Computed values

Task: estimate the r²SCAN+rVV10 result for PuY2Li3Te6 (C2/m, #12).
Answer: largest spin moment within a sphere 4.96 μB

Task: estimate the r2SCAN meta-GGA result for dysprosium oxide telluride (Dy2O2Te) (I4/mmm, #139) (remark: without LO-TO splitting).
Answer: top optical phonon 527 cm-1

Task: estimate the r2SCAN meta-GGA result for Eu2SiN3 (Cmce, #64).
Answer: nearest neighbours (Si–N) 1.73 Å and nearest neighbours (Eu–N) 2.45 Å

Task: estimate the r²SCAN with spin–orbit coupling result for bulk Janus 3R-molybdenum sulfoselenide (remark: The undoped crystal's own electrons and holes change the coefficient by 10 μV/K or more up to 10¹⁸ per cm³ at 900 K, and the second set's often at heavier doping and lower temperature too. Those values hang on the gap, and on giving electrons and holes the same relaxation time. r2SCAN usually makes a gap too narrow. HSE06 gives these bands a gap of 1.34 eV).
Answer: undoped Seebeck coefficient (a, 600 K) -85 μV/K, undoped Seebeck coefficient (a, 900 K) -39 μV/K, undoped Seebeck coefficient (c, 600 K) -193 μV/K and undoped Seebeck coefficient (c, 900 K) -126 μV/K

Task: estimate the rev-vdW-DF2 result for InAu2Ag (Cmc21, #36).
Answer: theoretical band gap 0.0 eV

Task: estimate the r²SCAN+rVV10 result for orthorhombic PtGe2(010) covered by orthorhombic BaAg2(011).
Answer: work of separation 1.54 J/m², shortest distance across 2.66 Å and contact potential -2.37 eV

Task: estimate the r2SCAN meta-GGA result for LaTiO2N (Imma).
Answer: mean Bader basin volume (La) 17.7 Å³, mean Bader basin volume (Ti) 6.9 Å³, mean Bader basin volume (O) 11.7 Å³ and mean Bader basin volume (N) 13.2 Å³

Task: estimate the r2SCAN meta-GGA result for InAuY2 (Fm-3m, #225).
Answer: nearest neighbours (Y–Au) 3.19 Å and nearest neighbours (Y–In) 3.19 Å

Q: What does r2SCAN meta-GGA give for Mn3Ni5 (Cmmm)?
A: The density is 8.28 g/cm³, the energy above competing phases is 29 meV/atom, the cohesive energy is 4.34 eV/atom and the states at Fermi level is 0.62 per eV per atom.

Task: estimate the r2SCAN meta-GGA result for Zn2Nd (Imma, #74).
Answer: field gradient Vzz (Zn) 2.78 ×10²¹ V/m², field gradient's asymmetry (Zn) 0.24, quadrupole coupling size (Zn) 8.21 MHz and highest NQR line (Zn) 2.44 MHz

Task: estimate the r2SCAN meta-GGA result for Cu2Ni7 (C2/m, #12) (fixed Pd7Cu2 cell).
Answer: theoretical band gap 0.0 eV

Task: estimate the r²SCAN+rVV10 result for MgHg4Te5 (P3m1).
Answer: bulk over shear modulus 3.31, longitudinal sound speed 2.88 km/s, transverse sound speed 1.34 km/s, mean sound speed 1.51 km/s, Debye temperature 138 K and minimum lattice thermal conductivity 0.29 W/(m K)